DFT results

We ran r²SCAN on Na2TiS3 (No. 12) and found that its Ti 3d orbital occupancy per atom is 2.5, its S 3p orbital occupancy per atom is 4.9 and its mean energy of the filled sulfur 3p states measured from the valence band edge is -2.07 eV.

We ran r²SCAN on La6Co3Te (P21/m) and found that its Te 5s orbital occupancy per atom is 1.7, its occupied Te 5s band centre relative to EF is -11.78 eV, its Te 5p orbital occupancy per atom is 4.5 and its occupied Te 5p band centre relative to EF is -3.54 eV.

When LiBeN (No. 14) is calculated with r²SCAN, the N 2p orbital occupancy per atom is 4.5 and the mean energy of the filled nitrogen 2p states measured from the valence band edge is -2.13 eV.

When Ba2MgPt3Ge4 (No. 115) is calculated with r²SCAN, the Ba 5p orbital occupancy per atom is 6.0, the occupied Ba 5p band centre relative to EF is -13.06 eV, the Pt 5d orbital occupancy per atom is 9.1, the occupied Pt 5d band centre relative to EF is -3.36 eV, the Ge 4s orbital occupancy per atom is 1.6 and the occupied Ge 4s band centre relative to EF is -8.47 eV.

We ran r²SCAN on Sc5Cu2Bi (No. 140) and found that its Sc 3d orbital occupancy per atom is 1.9, its occupied Sc 3d band centre relative to EF is -1.34 eV, its Cu 3d orbital occupancy per atom is 9.6, its occupied Cu 3d band centre relative to EF is -3.35 eV, its Bi 6s orbital occupancy per atom is 1.7 and its occupied Bi 6s band centre relative to EF is -11.59 eV.

We ran r²SCAN on Zr3CoAs2 (Pnma) and found that its As 4p orbital occupancy per atom is 3.8 and its occupied As 4p band centre relative to EF is -4.38 eV.

We ran r²SCAN+rVV10 on KNaIn2Cl8 (No. 82) and found that its K 3p orbital occupancy per atom is 6.0, its mean energy of the filled potassium 3p states measured from the valence band edge is -10.78 eV, its In 5s orbital occupancy per atom is 0.8, its mean energy of the filled indium 5s states measured from the valence band edge is -5.91 eV, its In 5p orbital occupancy per atom is 1.3 and its Cl 3p orbital occupancy per atom is 5.5.

When Ca8Mg2Ga (No. 12) is calculated with r²SCAN, the Ga 4s orbital occupancy per atom is 1.7, the occupied Ga 4s band centre relative to EF is -5.71 eV, the Ga 4p orbital occupancy per atom is 3.8 and the occupied Ga 4p band centre relative to EF is -1.13 eV.

When La2WMoC3 (No. 8) is calculated with r²SCAN, the La 5d orbital occupancy per atom is 2.1, the La 4f orbital occupancy per atom is 0.2, the occupied La 4f band centre relative to EF is -1.87 eV, the W 5d orbital occupancy per atom is 4.7, the Mo 4d orbital occupancy per atom is 5.0 and the occupied Mo 4d band centre relative to EF is -2.85 eV.

When LiCu(SO4)(OH) (No. 11) is calculated with r²SCAN+U, the O 2p orbital occupancy per atom is 5.0 and the mean energy of the filled oxygen 2p states measured from the valence band edge is -3.32 eV.

We ran r²SCAN on Rh2IrTe6 (C2/m) and found that its Rh 4d orbital occupancy per atom is 8.3, its occupied Rh 4d band centre relative to EF is -3.04 eV, its Ir 5d orbital occupancy per atom is 8.0, its occupied Ir 5d band centre relative to EF is -3.59 eV, its Te 5s orbital occupancy per atom is 1.8 and its occupied Te 5s band centre relative to EF is -12.15 eV.

When CaSc4In5 (P4/mmm) is calculated with r²SCAN, the Sc 3d orbital occupancy per atom is 1.9, the occupied Sc 3d band centre relative to EF is -1.69 eV, the In 5s orbital occupancy per atom is 1.3, the occupied In 5s band centre relative to EF is -5.95 eV, the In 5p orbital occupancy per atom is 2.5 and the occupied In 5p band centre relative to EF is -2.52 eV.

When Ba2Pd3PtSb4 (No. 115) is calculated with r²SCAN, the Sb 5s orbital occupancy per atom is 1.7, the occupied Sb 5s band centre relative to EF is -9.56 eV, the Sb 5p orbital occupancy per atom is 3.7 and the occupied Sb 5p band centre relative to EF is -3.22 eV.

When Sr3Cu2RhO9 (P-3m1) is calculated with r²SCAN, the Cu 3d orbital occupancy per atom is 8.9, the mean energy of the filled copper 3d states measured from the valence band edge is -3.39 eV, the Rh 4d orbital occupancy per atom is 6.5, the mean energy of the filled rhodium 4d states measured from the valence band edge is -4.98 eV, the O 2p orbital occupancy per atom is 5.0 and the mean energy of the filled oxygen 2p states measured from the valence band edge is -2.35 eV.

When Mn3Sb5O9I3 (No. 2) is calculated with r²SCAN+U+rVV10, the O 2p orbital occupancy per atom is 5.1, the mean energy of the filled oxygen 2p states measured from the valence band edge is -3.94 eV, the I 5p orbital occupancy per atom is 5.5 and the mean energy of the filled iodine 5p states measured from the valence band edge is -1.62 eV.

We ran r²SCAN on Li4US5 (I4/m) and found that its U 6d orbital occupancy per atom is 3.0, its U 5f orbital occupancy per atom is 2.8, its mean energy of the filled uranium 5f states measured from the valence band edge is -1.13 eV, its S 3p orbital occupancy per atom is 4.7 and its mean energy of the filled sulfur 3p states measured from the valence band edge is -1.68 eV.

We ran r²SCAN on Sr2Ni3RhGe4 (No. 115) and found that its Ni 3d orbital occupancy per atom is 8.9, its occupied Ni 3d band centre relative to EF is -1.95 eV, its Rh 4d orbital occupancy per atom is 8.4, its occupied Rh 4d band centre relative to EF is -2.89 eV, its Ge 4s orbital occupancy per atom is 1.5 and its occupied Ge 4s band centre relative to EF is -8.82 eV.

When C12H40As2Mn3N8S8 (No. 2) is calculated with r²SCAN+rVV10, the N 2p orbital occupancy per atom is 4.0, the mean energy of the filled nitrogen 2p states measured from the valence band edge is -6.51 eV, the H 1s orbital occupancy per atom is 0.6, the mean energy of the filled hydrogen 1s states measured from the valence band edge is -6.79 eV, the Mn 3d orbital occupancy per atom is 5.2 and the mean energy of the filled manganese 3d states measured from the valence band edge is -2.62 eV.

When Y2AuZn2 (No. 12) is calculated with r²SCAN, the Y 4d orbital occupancy per atom is 2.3, the occupied Y 4d band centre relative to EF is -1.88 eV, the Au 5d orbital occupancy per atom is 9.6, the occupied Au 5d band centre relative to EF is -5.11 eV, the Zn 3d orbital occupancy per atom is 9.9 and the occupied Zn 3d band centre relative to EF is -7.34 eV.

We ran r²SCAN on Rb2KRhH6 (No. 225) and found that its Rb 4p orbital occupancy per atom is 6.0, its mean energy of the filled rubidium 4p states measured from the valence band edge is -10.18 eV, its K 3p orbital occupancy per atom is 6.0, its mean energy of the filled potassium 3p states measured from the valence band edge is -13.75 eV, its Rh 4d orbital occupancy per atom is 8.3 and its mean energy of the filled rhodium 4d states measured from the valence band edge is -0.83 eV.

When Ni2TiSn (P63/mmc) is calculated with r²SCAN, the Sn 5p orbital occupancy per atom is 3.2 and the occupied Sn 5p band centre relative to EF is -3.85 eV.

When AgAu3Zn (No. 2) is calculated with r²SCAN, the Ag 4d orbital occupancy per atom is 9.9, the occupied Ag 4d band centre relative to EF is -4.58 eV, the Au 5d orbital occupancy per atom is 9.8, the occupied Au 5d band centre relative to EF is -4.62 eV, the Zn 3d orbital occupancy per atom is 10 and the occupied Zn 3d band centre relative to EF is -7.80 eV.

When RuCuAl (Cmmm) is calculated with r²SCAN, the Ru 4d orbital occupancy per atom is 7.7, the occupied Ru 4d band centre relative to EF is -2.38 eV, the Cu 3d orbital occupancy per atom is 9.7, the occupied Cu 3d band centre relative to EF is -3.01 eV, the Al 3p orbital occupancy per atom is 2.1 and the occupied Al 3p band centre relative to EF is -3.97 eV.

When (NH4)2Ge7O15 (No. 15) is calculated with r²SCAN, the N 2p orbital occupancy per atom is 4.2, the mean energy of the filled nitrogen 2p states measured from the valence band edge is -6.93 eV, the H 1s orbital occupancy per atom is 0.5, the mean energy of the filled hydrogen 1s states measured from the valence band edge is -6.98 eV, the Ge 4s orbital occupancy per atom is 0.5 and the mean energy of the filled germanium 4s states measured from the valence band edge is -7.55 eV.

We ran r²SCAN on V4GaC2S (P-6m2) and found that its V 3d orbital occupancy per atom is 3.9, its occupied V 3d band centre relative to EF is -2.96 eV, its Ga 4s orbital occupancy per atom is 1.2, its occupied Ga 4s band centre relative to EF is -6.51 eV, its Ga 4p orbital occupancy per atom is 2.3 and its occupied Ga 4p band centre relative to EF is -3.30 eV.

When Bi2Si3O9 (No. 176) is calculated with r²SCAN, the Bi 6s orbital occupancy per atom is 1.7, the mean energy of the filled bismuth 6s states measured from the valence band edge is -7.76 eV, the Bi 6p orbital occupancy per atom is 1.3, the mean energy of the filled bismuth 6p states measured from the valence band edge is -3.78 eV, the Si 3p orbital occupancy per atom is 0.9 and the mean energy of the filled silicon 3p states measured from the valence band edge is -4.73 eV.

We ran r²SCAN on Y2ZnO4 (No. 12) and found that its Y 4d orbital occupancy per atom is 1.2, its mean energy of the filled yttrium 4d states measured from the valence band edge is -2.45 eV, its Zn 3d orbital occupancy per atom is 9.9, its mean energy of the filled zinc 3d states measured from the valence band edge is -5.08 eV, its O 2p orbital occupancy per atom is 5.0 and its mean energy of the filled oxygen 2p states measured from the valence band edge is -1.81 eV.

We ran r²SCAN on Bi3InO6 (No. 148) and found that its Bi 6s orbital occupancy per atom is 1.7, its mean energy of the filled bismuth 6s states measured from the valence band edge is -8.29 eV, its Bi 6p orbital occupancy per atom is 1.4, its mean energy of the filled bismuth 6p states measured from the valence band edge is -3.54 eV, its In 5s orbital occupancy per atom is 0.5 and its mean energy of the filled indium 5s states measured from the valence band edge is -5.15 eV.

When K3Np2O5F2 (No. 63) is calculated with r²SCAN+U, the O 2p orbital occupancy per atom is 4.7, the mean energy of the filled oxygen 2p states measured from the valence band edge is -2.93 eV, the F 2p orbital occupancy per atom is 5.6 and the mean energy of the filled fluorine 2p states measured from the valence band edge is -4.64 eV.

We ran r²SCAN+rVV10 on NbS2 (R-3m) and found that its Nb 4d orbital occupancy per atom is 4.0, its S 3p orbital occupancy per atom is 4.4 and its occupied S 3p band centre relative to EF is -3.71 eV.

We ran r²SCAN on Hf3Zr2As2 (No. 12) and found that its As 4p orbital occupancy per atom is 3.7 and its occupied As 4p band centre relative to EF is -4.35 eV.

We ran r²SCAN on L21 YCu2In and found that its In 5p orbital occupancy per atom is 2.7 and its occupied In 5p band centre relative to EF is -2.56 eV.